{"compound": "CuLa2N2F2", "space_group": "I4/mmm", "method": "DFT-r2SCAN", "mean phonon frequency (La) [cm-1]": 127, "mean phonon frequency (Cu) [cm-1]": 199, "mean phonon frequency (N) [cm-1]": 374, "mean phonon frequency (F) [cm-1]": 235}
{"compound": "Cs2Mn(SO4)2·6H2O", "space_group": "P21/c", "method": "r²SCAN+U", "mean phonon frequency (Cs) [cm-1]": 57, "mean phonon frequency (Mn) [cm-1]": 175, "mean phonon frequency (H) [cm-1]": 1700, "mean phonon frequency (S) [cm-1]": 670, "mean phonon frequency (O) [cm-1]": 441}
{"compound": "Al4CdP4Se", "space_group": "R3m", "method": "DFT-r2SCAN", "mean phonon frequency (Cd) [cm-1]": 105, "mean phonon frequency (Al) [cm-1]": 307, "mean phonon frequency (P) [cm-1]": 297, "mean phonon frequency (Se) [cm-1]": 157}
{"compound": "Pt2MgBa3O9", "space_group": "P63/mmc", "method": "DFT-r2SCAN", "mean phonon frequency (Ba) [cm-1]": 94, "mean phonon frequency (Mg) [cm-1]": 298, "mean phonon frequency (Pt) [cm-1]": 193, "mean phonon frequency (O) [cm-1]": 387}
{"compound": "PdAg6F12", "space_group": "R-3", "method": "DFT-r2SCAN", "mean phonon frequency (Ag) [cm-1]": 106, "mean phonon frequency (Pd) [cm-1]": 255, "mean phonon frequency (F) [cm-1]": 230}
{"compound": "TiHf3Ba4O12", "space_group": "Amm2", "method": "DFT-r2SCAN", "mean phonon frequency (Ba) [cm-1]": 105, "mean phonon frequency (Hf) [cm-1]": 167, "mean phonon frequency (Ti) [cm-1]": 321, "mean phonon frequency (O) [cm-1]": 380}
{"compound": "Si2BP", "space_group": "I-42d", "method": "DFT-r2SCAN", "mean phonon frequency (Si) [cm-1]": 365, "mean phonon frequency (B) [cm-1]": 637, "mean phonon frequency (P) [cm-1]": 349}
{"compound": "LaB2O4F", "space_group": "Pbca", "method": "DFT-r2SCAN", "mean phonon frequency (La) [cm-1]": 134, "mean phonon frequency (B) [cm-1]": 912, "mean phonon frequency (O) [cm-1]": 524, "mean phonon frequency (F) [cm-1]": 240}
{"compound": "rhombohedral chromium sesquisulfide", "space_group": "R-3", "method": "DFT-r2SCAN", "mean phonon frequency (Cr) [cm-1]": 225, "mean phonon frequency (S) [cm-1]": 275}
{"compound": "GaMg6O8", "space_group": "Fm-3m", "method": "DFT-r2SCAN", "mean phonon frequency (Mg) [cm-1]": 324, "mean phonon frequency (Ga) [cm-1]": 216, "mean phonon frequency (O) [cm-1]": 430}
{"compound": "Ba3TmRu2O9", "space_group": "P63/mmc", "method": "DFT-r2SCAN", "mean phonon frequency (Ba) [cm-1]": 93, "mean phonon frequency (Tm) [cm-1]": 151, "mean phonon frequency (Ru) [cm-1]": 268, "mean phonon frequency (O) [cm-1]": 386}
{"compound": "SbAsTe3", "space_group": "C2/m", "method": "r²SCAN+rVV10", "mean phonon frequency (Sb) [cm-1]": 98, "mean phonon frequency (As) [cm-1]": 120, "mean phonon frequency (Te) [cm-1]": 91}
{"compound": "alpha-bismuth(III) arsenate", "method": "DFT-r2SCAN", "mean phonon frequency (Bi) [cm-1]": 89, "mean phonon frequency (As) [cm-1]": 324, "mean phonon frequency (O) [cm-1]": 434}
{"compound": "Cs5As2Br12", "space_group": "R-3m", "method": "r²SCAN+rVV10", "mean phonon frequency (Cs) [cm-1]": 53, "mean phonon frequency (As) [cm-1]": 156, "mean phonon frequency (Br) [cm-1]": 89}
{"compound": "SnMgBaSb2", "space_group": "Cmc21", "method": "r²SCAN+rVV10", "mean phonon frequency (Ba) [cm-1]": 74, "mean phonon frequency (Mg) [cm-1]": 206, "mean phonon frequency (Sn) [cm-1]": 84, "mean phonon frequency (Sb) [cm-1]": 94}
{"compound": "Cr2MnNiO6", "space_group": "R3", "method": "r²SCAN+U", "mean phonon frequency (Ni) [cm-1]": 229, "mean phonon frequency (Mn) [cm-1]": 346, "mean phonon frequency (Cr) [cm-1]": 323, "mean phonon frequency (O) [cm-1]": 491}
{"compound": "Zn2La", "space_group": "Imma", "method": "DFT-r2SCAN", "mean phonon frequency (La) [cm-1]": 85, "mean phonon frequency (Zn) [cm-1]": 122}
{"compound": "magnesium tetraboride", "space_group": "Pnma", "method": "DFT-r2SCAN", "mean phonon frequency (Mg) [cm-1]": 239, "mean phonon frequency (B) [cm-1]": 682}
{"compound": "RuLi2F6", "space_group": "P42/mnm", "method": "DFT-r2SCAN", "mean phonon frequency (Li) [cm-1]": 336, "mean phonon frequency (Ru) [cm-1]": 273, "mean phonon frequency (F) [cm-1]": 318}
{"compound": "SnF4", "space_group": "I4/mmm", "method": "r²SCAN+rVV10", "mean phonon frequency (Sn) [cm-1]": 217, "mean phonon frequency (F) [cm-1]": 310}
{"compound": "AgCr4SnSe8", "space_group": "F-43m", "method": "DFT-r2SCAN", "mean phonon frequency (Ag) [cm-1]": 87, "mean phonon frequency (Cr) [cm-1]": 214, "mean phonon frequency (Sn) [cm-1]": 123, "mean phonon frequency (Se) [cm-1]": 149}
{"compound": "Re2SrBa3O9", "space_group": "P63/m", "method": "DFT-r2SCAN", "mean phonon frequency [cm-1]": 279, "Debye temperature of the mean phonon frequency [K]": 536, "widest phonon gap [cm-1]": 48, "zero point energy [meV/atom]": 51.9, "isochoric specific heat at 298 K [J/(g K)]": 0.306}
{"compound": "Fe-langasite TaFe3Ba3Si2O14", "method": "r²SCAN+U", "mean phonon frequency (Ba) [cm-1]": 101, "mean phonon frequency (Fe) [cm-1]": 270, "mean phonon frequency (Ta) [cm-1]": 161, "mean phonon frequency (Si) [cm-1]": 577, "mean phonon frequency (O) [cm-1]": 442}
{"compound": "ZrAl4C4", "space_group": "P-3m1", "method": "DFT-r2SCAN", "mean phonon frequency (Zr) [cm-1]": 203, "mean phonon frequency (Al) [cm-1]": 364, "mean phonon frequency (C) [cm-1]": 597}
{"compound": "MoYO3", "space_group": "Pnma", "method": "r²SCAN+U", "mean phonon frequency (Y) [cm-1]": 173, "mean phonon frequency (Mo) [cm-1]": 235, "mean phonon frequency (O) [cm-1]": 414}
{"compound": "V2YGdO8", "space_group": "I-4m2", "method": "DFT-r2SCAN", "mean phonon frequency (Gd) [cm-1]": 136, "mean phonon frequency (Y) [cm-1]": 178, "mean phonon frequency (V) [cm-1]": 431, "mean phonon frequency (O) [cm-1]": 429}
{"compound": "ThBa2S6", "space_group": "P42/nmc", "method": "r²SCAN+rVV10", "mean phonon frequency (Ba) [cm-1]": 81, "mean phonon frequency (Th) [cm-1]": 111, "mean phonon frequency (S) [cm-1]": 213}
{"compound": "BiAgBa2", "space_group": "Fm-3m", "method": "r²SCAN+rVV10", "mean phonon frequency (Ba) [cm-1]": 71, "mean phonon frequency (Ag) [cm-1]": 48, "mean phonon frequency (Bi) [cm-1]": 63}
{"compound": "yttrium disulfide", "space_group": "C2/m", "method": "DFT-r2SCAN", "mean phonon frequency (Y) [cm-1]": 149, "mean phonon frequency (S) [cm-1]": 244}
{"compound": "YbTlS2", "space_group": "R-3m", "method": "DFT-r2SCAN", "mean phonon frequency (Tl) [cm-1]": 43, "mean phonon frequency (Yb) [cm-1]": 99, "mean phonon frequency (S) [cm-1]": 202}
{"compound": "silver orthosilicate", "space_group": "P42/n", "method": "DFT-r2SCAN", "mean phonon frequency (Ag) [cm-1]": 97, "mean phonon frequency (Si) [cm-1]": 553, "mean phonon frequency (O) [cm-1]": 471}
{"compound": "CsSbS2", "space_group": "P21/c", "method": "r²SCAN+rVV10", "mean phonon frequency (Cs) [cm-1]": 55, "mean phonon frequency (Sb) [cm-1]": 113, "mean phonon frequency (S) [cm-1]": 194}